Calculated properties

r2SCAN+rVV10 gives ordered Mg0.5Hg1.5F3 (#155) a cell volume V (hexagonal axes) of 485.4 Å³, a number of atoms in the cell of 30 and a volume per atom of 16.18 Å³.
MEAM (force field) predicts that Ti5Co (P63/mmc) (remark: doubtful: it relaxed to a cell whose proportions differ from the given one's by over 8%) has a cell volume V (Z = 2) of 193.4 Å³.
LDA gives hafnium titanium zirconium sulfide (HfTi2ZrS8) (#10) a cell volume V of 229.6 Å³, a number of formula units Z of 1 and a volume per atom of 19.13 Å³.
r2SCAN+U predicts that thallium chromium plutonium oxide (TlCrPuO6) (#163) has a cell volume V (Z = 2) of 229.7 Å³.